* SbTaO4 in Cmc21: r²SCAN volume of the unit cell 331.7 Å³, number of atoms in the cell 24
* Fe4NiPd2Pt2 in C2/m: r²SCAN cell volume 242.8 Å³, number of formula units Z 2